Computed values

DFT-r2SCAN gives PdZrHfMg (1 0 1) (P4mm) (outermost layer Pd, subsurface Mg and, on the other side, outermost layer Hf, subsurface Zr) a mean surface energy of 1.81 J/m² and a mean tensile surface stress averaged over directions of 1.4 N/m.
DFT-r2SCAN gives Ni3Mg2P (01-12) (R-3m) (outermost layer NiP, subsurface Mg and, on the other side, outermost layer Mg, subsurface 2 Ni) a mean surface energy of 1.50 J/m² and a mean tensile surface stress averaged over directions of 1.7 N/m.
DFT-r2SCAN gives the (110) surface of LuRh3B (Pm-3m) (ending in LuRhB over 2 Rh and, on the other side, ending in 2 Rh over LuRhB) a mean surface energy of 2.32 J/m² and a mean tensile surface stress averaged over directions of 1.3 N/m.
DFT-r2SCAN gives the (0001) surface of NiNb3Se6 (P6322) (ending in Ni over 3 Se and, on the other side, ending in 3 Se over 3 Nb) a mean surface energy of 0.47 J/m² and a mean tensile surface stress averaged over directions of -0.1 N/m.
DFT-r2SCAN predicts that NiWP (11-21) (P-62m) (outermost layer 2 P, subsurface 2 W and, on the other side, outermost layer NiP, subsurface W) has a mean surface energy of 1.71 J/m² and a mean tensile surface stress averaged over directions of 2.9 N/m.
DFT-r2SCAN gives C15 terbium dialuminide (1 1 1) (outermost layer Tb, subsurface Al and, on the other side, outermost layer 3 Al, subsurface Tb) a mean surface energy of 1.40 J/m² and a mean tensile surface stress averaged over directions of 1.3 N/m.
DFT-r2SCAN predicts that CuNi3 (0001) (P-6m2) (outermost layer Ni, subsurface Ni and Ni and, on the other side, outermost layer Cu, subsurface Ni) has a mean surface energy of 1.83 J/m² and a mean tensile surface stress averaged over directions of 2.1 N/m.
r²SCAN+rVV10 gives the (110) surface of YMgScSe4 (Imma) (ending in half a plane of Mg over Se) a mean surface energy of 0.61 J/m², a filled surface states above valence top of 0.25 eV and a mean tensile surface stress averaged over directions of 0.7 N/m.
DFT-r2SCAN gives the (10-11) surface of YPtP (P-6m2) (ending in Pt over Y and, on the other side, ending in P over Y) a mean surface energy of 1.22 J/m² and a mean tensile surface stress averaged over directions of 0.5 N/m.
DFT-r2SCAN gives Hf3Ge2 (1 0 0) (P4/mbm) (outermost layer Hf, subsurface Ge and, on the other side, outermost layer Ge, subsurface Hf) a mean surface energy of 2.02 J/m² and a mean tensile surface stress averaged over directions of 1.9 N/m.
DFT-r2SCAN gives Zr9S2 (1 0 1) (I41/amd) (outermost layer ZrS2, subsurface 2 Zr and, on the other side, outermost layer Zr, subsurface Zr and 3 Zr) a mean surface energy of 1.67 J/m² and a mean tensile surface stress averaged over directions of 1.6 N/m.
DFT-r2SCAN gives iridium (0001) (P63/mmc) (outermost layer Ir, subsurface Ir) a mean surface energy of 2.44 J/m² and a mean tensile surface stress averaged over directions of 4.9 N/m.
DFT-r2SCAN predicts that ordered CuIn0.5Al0.5Se0.5S1.5 (1 0 -1) (P1) (outermost layer Cu, subsurface Se and, on the other side, outermost layer S, subsurface Al) has a mean surface energy of 0.52 J/m² and a mean tensile surface stress averaged over directions of 0.1 N/m.
DFT-r2SCAN predicts that Al2CoSc6 (0001) (P-62m) (outermost layer Sc3Al2, subsurface Sc3Co and, on the other side, outermost layer Sc3Co, subsurface Sc3Al2) has a mean surface energy of 1.35 J/m² and a mean tensile surface stress averaged over directions of 1.4 N/m.
DFT-r2SCAN predicts that the (110) surface of σ-Ta2Al (P42/mnm) (ending in TaAl2 over Ta2Al2 and, on the other side, ending in Ta6Al2 over TaAl2) has a mean surface energy of 2.50 J/m² and a mean tensile surface stress averaged over directions of 1.8 N/m.
DFT-r2SCAN predicts that Sn2BeMgP4 (1 0 1) (I-4) (outermost layer half a plane of Mg, subsurface P) has a mean surface energy of 1.02 J/m² and a mean tensile surface stress averaged over directions of 0.9 N/m.
DFT-r2SCAN gives Ga4Co (1 0 0) (Im-3m) (outermost layer 4 Ga, subsurface Co and, on the other side, outermost layer Co, subsurface 4 Ga) a mean surface energy of 1.08 J/m² and a mean tensile surface stress averaged over directions of 0.2 N/m.